Computed values

## SrYAl$_4$ [F-43m, no. 216]
DFT (LDA) results
volume of the unit cell: 495.4 Å³
number of atoms in the cell: 24

## LaScTaIr$_2$ [I-4m2, no. 119]
DFT (r2SCAN) results
volume of the unit cell: 214.5 Å³
number of formula units Z: 2

## ScCuCoGa [F-43m, no. 216]
WC results
volume of the unit cell (Z = 4): 218.2 Å³
volume per atom: 13.64 Å³

## Ta$_5$NbAs$_2$P$_4$ [Cm, no. 8]
DFT-PBEsol results
volume of the unit cell: 384.1 Å³
number of atoms in the cell: 24
volume per atom: 16.01 Å³

## TiNbAlC [P-3m1, no. 164]
PET-OMat-S (machine-learned potential) results
volume of the unit cell (Z = 2): 115.4 Å³
volume per atom: 14.43 Å³

## PdCuO$_2$ [R-3m, no. 166]
DFT-PBEsol results
volume of the unit cell (hexagonal axes, Z = 3): 132.3 Å³
volume per atom: 11.03 Å³

## AgPdCrF$_6$ [Cm, no. 8]
r2SCAN+U results
volume of the unit cell: 249.8 Å³
number of atoms in the cell: 18

## PbSnSeS [C2/m, no. 12]
hybrid DFT (HSE06) results
volume of the unit cell: 430.6 Å³
number of formula units Z: 4
volume per atom: 26.92 Å³

## AgCd$_8$Sb$_{15}$ [C2, no. 5]
r2SCAN+rVV10 results
volume of the unit cell: 1488 Å³
number of formula units Z: 2

## Fe5Pt6Al [Cmmm]
DFT (r2SCAN) results
volume of the unit cell (24 atoms): 335.3 Å³

## WMnNi$_2$ [I4/mmm, no. 139]
PET-OMat-S (machine-learned potential) results
volume of the unit cell: 97.16 Å³
number of formula units Z: 2
volume per atom: 12.14 Å³

## Mg$_3$ZnC$_4$N$_8$ [R-3m, no. 166]
DFT (LDA) results
volume of the unit cell (hexagonal axes): 497.1 Å³
number of atoms in the cell: 48